When Au<sub>2</sub>NaKS<sub>4</sub> (space group P4/m) is calculated with DFT-r2SCAN, the unit cell volume is 185.8 Å³, the number of formula units Z is 1 and the volume per atom is 23.23 Å³.
When ZnGaLa (space group C2/m) is calculated with DFT-HSE06, the volume of the unit cell (Z = 4) is 274.0 Å³.
We ran DFT-r2SCAN on cubic AlLaO<sub>3</sub> and found that its conventional cell volume (Z = 1) is 54.30 Å³.
When Ni<sub>7</sub>Co (space group Fm-3m) is calculated with HISS, the unit cell volume is 361.2 Å³, the number of atoms in the cell is 32 and the volume per atom is 11.29 Å³.
When Cu3AlGa2O6 (space group C2/m) is calculated with MS-PBEl, the volume of the unit cell (Z = 2) is 260.2 Å³.
When V<sub>2</sub>SeS (space group Pmmn) is calculated with DFT-PBEsol, the volume of the conventional unit cell is 112.6 Å³ and the number of formula units Z is 2.
We ran DFT-r2SCAN on Ag<sub>2</sub>PdBa<sub>6</sub>N (space group P2<sub>1</sub>/c) and found that its unit-cell volume (20 atoms) is 740.4 Å³.
We ran DFT-r2SCAN on InAu<sub>2</sub>Y (space group P6<sub>3</sub>/mmc) and found that its unit cell volume is 173.8 Å³ and its number of formula units Z is 2.
When Cd8S6TeSe (space group Pm) is calculated with Stillinger-Weber (force field), the unit-cell volume is 419.3 Å³, the number of formula units Z is 1 and the volume per atom is 26.21 Å³.
When LaRu4P12 (space group Im-3) is calculated with DFT-r2SCAN, the conventional cell volume (Z = 2) is 528.4 Å³.
We ran r2SCAN0 on Ga4AlSb5 (space group Imm2) and found that its volume of the unit cell (20 atoms) is 568.8 Å³ and its volume per atom is 28.44 Å³.
When V<sub>2</sub>OF<sub>5</sub> (space group Pc) is calculated with r2SCAN+U, the conventional cell volume is 199.8 Å³ and the number of atoms in the cell is 16.
When Tm<sub>2</sub>GeTe<sub>4</sub> (space group Pnma) is calculated with r2SCAN+rVV10, the cell volume V (28 atoms) is 893.2 Å³.
We ran r2SCAN+U+rVV10 on Fe<sub>2</sub>Cs<sub>3</sub>Cl<sub>7</sub>F<sub>2</sub> (space group Cm) and found that its unit cell volume (28 atoms) is 783.4 Å³ and its volume per atom is 27.98 Å³.
We ran r2SCAN+U on NaCo2F5 (space group Cmcm) and found that its cell volume (Z = 4) is 409.9 Å³.
When TiGaTa2C4 (space group P2/m) is calculated with DFT-PBEsol, the unit cell volume is 84.91 Å³ and the number of formula units Z is 1.